DFT results

HSE06 gives the (001) surface of Ti3Ni4Sb4 in I-42m (ending in half a plane of Ni over TiSb2, from the bulk band edges) a surface EA of 3.98 eV. HSE06 predicts that the Ce2N2Se(0001) surface in P-3m1 (a half layer of Se termination above Ce, from the bulk band edges) has a surface EA of 4.86 eV. r2SCAN+rVV10 gives the ordered Mg0.125Cd0.875Te(110) surface in F-43m (Cd4Te4 termination above MgCd3Te4, from the bulk band edges) a surface EA of 4.26 eV. r2SCAN predicts that the (110) surface of K3Ta2AsS11 in Cc (ending in 2 S over K, from the bulk band edges) has a surface EA of 3.72 eV. HSE06 predicts that the triclinic ZnMoO4(010) surface (a half layer of O termination above ZnMoO (out of Zn2MoO2), a half layer of O and 3 O, from the bulk band edges) has a surface EA of 3.49 eV. r2SCAN+D3(BJ)-ATM+SOC predicts that the Ga2AlN3(110) surface in C222_1 (8.5 Å film) has a surface EA of 5.66 eV. HSE06 gives the Bi2AsS2(100) surface in C2/m (Bi termination above S and As, from the bulk band edges) a surface EA of 4.34 eV. HSE06 gives the LaNb3O9(110) surface in C2/m (2 O (out of NbO2) termination above O, Nb (out of NbO2), LaO, NbO2, O, NbO2, LaO, NbO2, O, NbO2 and O, from the bulk band edges) a surface EA of 4.46 eV. PBEsol gives the HgGa2Po4(101) surface in I-42m (16.5 Å film) a surface EA of 4.29 eV. HSE06 predicts that the (110) surface of SrSi2O5 in Cmce (ending in half a plane of Si2O4 over SrSiO3, SrSiO3 and Si2O4, from the bulk band edges) has a surface EA of 1.51 eV. r2SCAN predicts that the BaSeF6(01-12) surface in R-3m (F termination above 2 F, from the bulk band edges) has a surface EA of 2.87 eV. HSE06 gives the (001) surface of Mg4W2O9 in C2/c (ending in Mg over 3 O, from the bulk band edges) a surface EA of 1.49 eV. r2SCAN+U predicts that the Ca2AlMoO6(001) surface in P2_1/c (a half layer of Ca2O2 termination above 2 O, from the bulk band edges) has a surface EA of 1.98 eV. r2SCAN gives the ordered Mg0.5Hg0.5O(01-12) surface in R-3m (O termination above MgHg, from the bulk band edges) a surface EA of 3.68 eV. PBEsol+D3 gives a 2D form of InSbO3 in R-3 (1 layer) a surface EA of 2.11 eV. r2SCAN gives the Ba2Sn(100) surface in Pnma (Ba termination above Ba and 2 Sn, from the bulk band edges) a surface EA of 1.69 eV. r2SCAN+rVV10 predicts that the Bi5Nb3O15(100) surface in Pnc2 (a half layer of Bi termination above 2 O, from the bulk band edges) has a surface EA of 3.20 eV. r2SCAN+rVV10 gives the C12H10O2PbS2(102) surface in P2_1/c (a half layer of H termination above a half layer of H, a half layer of HC, a half layer of C, a half layer of CS, a half layer of C, a half layer of C, a half layer of O, a half layer of PbH2C2, a half layer of O, a half layer of C, a half layer of C, a half layer of CS, a half layer of C, a half layer of HC, a half layer of H, a half layer of H and H, from the bulk band edges) a surface EA of 3.63 eV. HSE06 predicts that the ZnN4H8Te(001) surface in P2_1 (H termination above H (out of HTe), NH (out of N2H3), N, a half layer of H, NH2 (out of N2H3), H, Te (out of HTe) and Zn, from the bulk band edges) has a surface EA of 0.58 eV. HSE06 gives the NiSeO4(110) surface in Cmcm (O termination above Se and 2 O, from the bulk band edges) a surface EA of 6.56 eV. HSE06 gives the InGeSe3(10-12) surface in P-31m (Se termination above Se, InGe, Se and Se, from the bulk band edges) a surface EA of 4.81 eV. r2SCAN+rVV10 gives the Cs3AsSe4(001) surface in Pnma (Cs termination above Se, 2 Se, As and 2 Cs, from the bulk band edges) a surface EA of 3.50 eV. HSE06 gives the body-centered tetragonal NbO2(100) surface in I4_1/a (O termination above O and Nb, from the bulk band edges) a surface EA of 3.58 eV. HSE06+D3 gives a 2D form of ordered In0.5Ga0.5S in Cm (2 layers) (remark: doubtful) a surface EA of 3.25 eV.